PBE+U run on delafossite CuInO2 [R-3m] finished: volume of the conventional unit cell (hexagonal axes) = 173.0 Å³, number of atoms in the cell = 12, volume per atom = 14.42 Å³
r²SCAN run on LuPt2Al [P63/mmc] finished: volume of the conventional unit cell = 143.8 Å³, number of formula units Z = 2, volume per atom = 17.98 Å³
r²SCAN run on HfTi2InB [P4/mmm] finished: volume of the conventional unit cell = 86.15 Å³, number of formula units Z = 1
r²SCAN run on vanadium titanium silicide (VTi3Si8) [Amm2] finished: volume of the conventional unit cell = 332.2 Å³, number of formula units Z = 2
PET-MAD-S 1.6 (machine-learned potential) run on Na3SbS4 [I-43m] finished: volume of the conventional unit cell = 366.4 Å³, number of formula units Z = 2
r²SCAN run on indium gallium phosphide (InGaP2) [Cm] finished: volume of the conventional unit cell = 366.6 Å³, number of formula units Z = 4
PET-OMAD-S (machine-learned potential) run on gallium aluminum nitride (GaAlN2) [R3m] finished: volume of the conventional unit cell (hexagonal axes) = 131.2 Å³, number of formula units Z = 3, volume per atom = 10.94 Å³
r²SCAN run on Mg5InSi [P4/mmm] finished: volume of the conventional unit cell = 154.3 Å³, number of formula units Z = 1
PBE run on SmMoFe11 [Imm2] finished: volume of the conventional unit cell = 340.9 Å³, number of atoms in the cell = 26
PBEsol run on titanium tungsten oxide (TiWO5) [I4mm] finished: volume of the conventional unit cell = 243.8 Å³, number of formula units Z = 2
r²SCAN run on Ge2Si [I4/mmm] finished: volume of the conventional unit cell (Z = 2) = 113.9 Å³
LDA run on Sn3CdHgSe5 [Cm] finished: volume of the conventional unit cell = 484.8 Å³, number of atoms in the cell = 20, volume per atom = 24.24 Å³
r²SCAN run on lithium scandium ruthenium oxide (LiScRu2O6) [Pmc2_1] finished: volume of the conventional unit cell = 200.3 Å³, number of formula units Z = 2
Stillinger-Weber (force field) run on Cd4S3Se [Cm] finished: volume of the conventional unit cell = 408.4 Å³, number of atoms in the cell = 16
r2SCAN+U run on LiCuVF7 [P-1] finished: volume of the conventional unit cell = 224.8 Å³, number of atoms in the cell = 20
r2SCAN+U+rVV10 run on barium vanadium chloride (BaVCl3) [P2_1/m] finished: volume of the conventional unit cell = 251.8 Å³, number of atoms in the cell = 10
r²SCAN run on thallium gallium ditelluride [I4/mcm] finished: volume of the conventional unit cell (Z = 4) = 508.3 Å³, volume per atom = 31.77 Å³
PBEsol run on Mg4PAsI2 [P2/m] finished: volume of the conventional unit cell = 190.6 Å³, number of formula units Z = 1
PET-OMat-S (machine-learned potential) run on AsLaNi2Sb [Cmcm] finished: volume of the conventional unit cell = 381.6 Å³, number of atoms in the cell = 20
LDA run on cesium palladium carbide (Cs2PdC2) [P-3m1] finished: volume of the conventional unit cell (5 atoms) = 134.2 Å³
HSE06 run on rubidium copper carbide (RbCuC2) [P6_3/mmc] finished: volume of the conventional unit cell (8 atoms) = 251.4 Å³
PBE+D3(BJ) run on Mo3NbS4Se4 [P3m1] finished: volume of the conventional unit cell = 224.8 Å³, number of atoms in the cell = 12
optB86b-vdW run on boron(III) fluoride [P3_121] finished: volume of the conventional unit cell (Z = 3) = 161.3 Å³
PBEsol run on strontium yttrium ruthenium germanide (SrYRu2Ge2) [P4mm] finished: volume of the conventional unit cell = 127.3 Å³, number of atoms in the cell = 6
r²SCAN run on Al2MgN4Si [I-42m] finished: volume of the conventional unit cell (Z = 2) = 167.5 Å³
r²SCAN run on La3Ru2Pd intermetallic [P4/mmm] finished: volume of the conventional unit cell = 138.2 Å³, number of atoms in the cell = 6
PBE+D3(BJ) run on SSe7Sn4 [P3m1] finished: volume of the conventional unit cell = 286.2 Å³, number of atoms in the cell = 12
PET-OMat-S (machine-learned potential) run on As4SiSnZn2 [I-42m] finished: volume of the conventional unit cell = 386.6 Å³, number of atoms in the cell = 16
LDA run on CdZnSnO4 [Imma] finished: volume of the conventional unit cell (Z = 4) = 347.6 Å³
PET-MAD-S 1.6 (machine-learned potential) run on C6InLu3N12 [R3] finished: volume of the conventional unit cell (hexagonal axes, Z = 3) = 988.5 Å³
PBEsol run on lanthanum cadmium aluminum germanide (La3CdAl3Ge2) [P-62m] finished: volume of the conventional unit cell (Z = 1) = 207.4 Å³
PBE run on FeOCl·H2O [P21] finished: volume of the conventional unit cell (12 atoms) = 196.8 Å³